We ran GGA-PBEsol on VTi2WO8 in Cmmm (remark: not the ground state) and found that its unit cell volume is 251.8 Å³ and its number of formula units Z is 2. We ran GGA-PBEsol on WMo2BaSe3 in P21/m and found that its unit cell volume is 304.8 Å³ and its number of formula units Z is 2. When FeCoNiO4 in Imma is calculated with r2SCAN+U, the unit cell volume is 275.5 Å³ and the number of atoms in the cell is 28. When Ni5Li4O10 in C2/m is calculated with r2SCAN+U, the unit cell volume is 334.4 Å³, the number of atoms in the cell is 38 and the volume per atom is 8.800 Å³. When CN2OSe2 in P212121 is calculated with r2SCAN+D3(BJ), the unit cell volume is 436.1 Å³ and the number of formula units Z is 4. When In2BiP in I-42d is calculated with HSE, the unit cell volume is 501.3 Å³ and the number of atoms in the cell is 16. When Ti2CSb in P63/mmc is calculated with GGA-PBEsol, the unit cell volume is 116.3 Å³ and the number of atoms in the cell is 8. We ran LDA on ZrS2 in P42/nmc and found that its unit cell volume (Z = 2) is 117.9 Å³ and its volume per atom is 19.65 Å³. When PtSmGeBr7 in P-1 is calculated with r2SCAN+rVV10, the unit cell volume (Z = 2) is 639.8 Å³ and the volume per atom is 31.99 Å³. We ran r²SCAN on Li9Si2Ge in Immm and found that its unit cell volume (24 atoms) is 348.2 Å³. When LuKS2 in P63/mmc is calculated with HSE03, the unit cell volume (Z = 2) is 200.3 Å³. We ran r²SCAN on CeAg3F8 in R-3m and found that its unit cell volume (hexagonal axes) is 516.6 Å³, its number of atoms in the cell is 36 and its volume per atom is 14.35 Å³. We ran r2SCAN+U on PbCo2(HPO3)3 in R3m and found that its unit cell volume (hexagonal axes) is 625.9 Å³ and its number of atoms in the cell is 54. We ran SevenNet-l3i5 (machine-learned potential) on RhBaO6I in P312 and found that its unit cell volume is 142.8 Å³, its number of atoms in the cell is 9 and its volume per atom is 15.86 Å³. When Ce2O(CN2)2 in C2/c is calculated with r²SCAN, the unit cell volume is 485.6 Å³, the number of atoms in the cell is 36 and the volume per atom is 13.49 Å³. When Sr3LaTi4N8 in P21/m is calculated with r²SCAN, the unit cell volume is 458.6 Å³ and the number of atoms in the cell is 32. We ran r²SCAN on CuMgF5 in C2/c and found that its unit cell volume (28 atoms) is 347.5 Å³. We ran HISS on Mg5PdZn in P4/mmm and found that its unit cell volume is 142.0 Å³ and its number of formula units Z is 1. We ran r²SCAN on AlN in P42/mnm and found that its unit cell volume is 86.61 Å³, its number of formula units Z is 4 and its volume per atom is 10.83 Å³. We ran PET-OMat-S (machine-learned potential) on Pd4Nb4SiGe3 in Pm and found that its unit cell volume (12 atoms) is 191.5 Å³. When YbAs in Fm-3m is calculated with r²SCAN, the unit cell volume (Z = 4) is 192.7 Å³. We ran MACE-MPA-0 (machine-learned potential) on FeSi2 in C2/m and found that its unit cell volume is 143.5 Å³ and its number of formula units Z is 4. We ran rSCAN on LiPtF6 in R-3 and found that its unit cell volume (hexagonal axes) is 279.0 Å³ and its number of atoms in the cell is 24. When HgMgSe2 in R3m is calculated with GGA-PBEsol, the unit cell volume (hexagonal axes) is 329.9 Å³ and the number of formula units Z is 3. When PuY2Rb3O6 in C2/m is calculated with r2SCAN+U, the unit cell volume (Z = 2) is 422.2 Å³. We ran r2SCAN+rVV10 on Hf2VS2Se4 in C2 and found that its unit cell volume (18 atoms) is 411.3 Å³. We ran MACE-MPA-0 (machine-learned potential) on AgMnSc2C in P4/mmm and found that its unit cell volume (Z = 1) is 79.05 Å³. When MoScB4 in Immm is calculated with GGA-PBEsol, the unit cell volume (12 atoms) is 107.2 Å³. We ran optB88-vdW on Tb4GaSbS9 in Aea2 and found that its unit cell volume is 2660 Å³ and its number of formula units Z is 8. When InGa2P2As in Pmm2 is calculated with r²SCAN, the unit cell volume (12 atoms) is 273.8 Å³. When Hf3CaO7 in Cmcm is calculated with HSE, the unit cell volume (Z = 4) is 545.2 Å³. When Sn2GaPtBa in Fmm2 is calculated with PET-OMat-S (machine-learned potential), the unit cell volume (Z = 4) is 519.1 Å³.